Simulation summary

[r2SCAN] Sr2Ga2Ge [C2/m]: Ga 4s electron count per atom (filled states) = 1.3, Ga 4s-band center vs. E_F (occupied states) = -6.35 eV, Ga 4p electron count per atom (filled states) = 2.6, Ga 4p-band center vs. E_F (occupied states) = -2.23 eV, Ge 4s electron count per atom (filled states) = 1.3, Ge 4s-band center vs. E_F (occupied states) = -8.94 eV
[r2SCAN+U] Mn5Ti(PO4)6 [P1]: Mn 3d electron count per atom (filled states) = 4.9, DOS-weighted average of E − E_VBM over occupied Mn 3d states = -3.38 eV, Ti 3d electron count per atom (filled states) = 1.9, DOS-weighted average of E − E_VBM over occupied Ti 3d states = -4.93 eV, P 3p electron count per atom (filled states) = 1.0, DOS-weighted average of E − E_VBM over occupied P 3p states = -5.98 eV
[r2SCAN+U] KLiNp2Cl8 [P-1]: K 3p electron count per atom (filled states) = 6.0, DOS-weighted average of E − E_VBM over occupied K 3p states = -12.81 eV, Np 6d electron count per atom (filled states) = 1.6, Np 5f electron count per atom (filled states) = 4.2, DOS-weighted average of E − E_VBM over occupied Np 5f states = -0.42 eV, Cl 3p electron count per atom (filled states) = 5.5
[r2SCAN] Cs3RuOF5 [I4mm, no. 107]: Cs 5p electron count per atom (filled states) = 5.9, DOS-weighted average of E − E_VBM over occupied Cs 5p states = -8.40 eV, Ru 4d electron count per atom (filled states) = 5.8, DOS-weighted average of E − E_VBM over occupied Ru 4d states = -3.18 eV, O 2p electron count per atom (filled states) = 4.8, DOS-weighted average of E − E_VBM over occupied O 2p states = -3.27 eV
[r2SCAN] Y2MgZn2 [Cmmm]: Y 4d electron count per atom (filled states) = 2.5, Y 4d-band center vs. E_F (occupied states) = -1.44 eV, Zn 3d electron count per atom (filled states) = 9.9, Zn 3d-band center vs. E_F (occupied states) = -7.25 eV
[r2SCAN+rVV10] C10H8O5 [P-1, no. 2]: C 2p electron count per atom (filled states) = 2.6, DOS-weighted average of E − E_VBM over occupied C 2p states = -4.64 eV, H 1s electron count per atom (filled states) = 0.5, DOS-weighted average of E − E_VBM over occupied H 1s states = -6.76 eV, O 2p electron count per atom (filled states) = 4.8, DOS-weighted average of E − E_VBM over occupied O 2p states = -4.08 eV
[r2SCAN] YMgIr [Pnma]: Y 4d electron count per atom (filled states) = 2.1, Y 4d-band center vs. E_F (occupied states) = -2.55 eV, Ir 5d electron count per atom (filled states) = 8.5, Ir 5d-band center vs. E_F (occupied states) = -2.40 eV
[r2SCAN] Ir3Si2 [P-3m1, no. 164]: Ir 5d electron count per atom (filled states) = 8.1, Ir 5d-band center vs. E_F (occupied states) = -3.58 eV, Si 3p electron count per atom (filled states) = 2.7, Si 3p-band center vs. E_F (occupied states) = -5.45 eV
[r2SCAN+rVV10] Sr2LaPaBi4 [P2/m, no. 10]: Bi 6s electron count per atom (filled states) = 1.7, DOS-weighted average of E − E_VBM over occupied Bi 6s states = -10.13 eV, Bi 6p electron count per atom (filled states) = 4.0, DOS-weighted average of E − E_VBM over occupied Bi 6p states = -1.57 eV
[r2SCAN] Ta2S3 [P21/m]: Ta 5d electron count per atom (filled states) = 4.0, Ta 5d-band center vs. E_F (occupied states) = -3.59 eV, S 3p electron count per atom (filled states) = 4.4, S 3p-band center vs. E_F (occupied states) = -4.73 eV
[r2SCAN] Ag8In2Ga3 [P2/m, no. 10]: Ga 4s electron count per atom (filled states) = 1.3, Ga 4s-band center vs. E_F (occupied states) = -6.13 eV, Ga 4p electron count per atom (filled states) = 2.3, Ga 4p-band center vs. E_F (occupied states) = -3.68 eV
[r2SCAN] Sm3GaO6 [Cmc21]: Sm 5d electron count per atom (filled states) = 1.2, DOS-weighted average of E − E_VBM over occupied Sm 5d states = -2.15 eV, Ga 4s electron count per atom (filled states) = 0.6, DOS-weighted average of E − E_VBM over occupied Ga 4s states = -5.36 eV, Ga 4p electron count per atom (filled states) = 0.8, DOS-weighted average of E − E_VBM over occupied Ga 4p states = -2.89 eV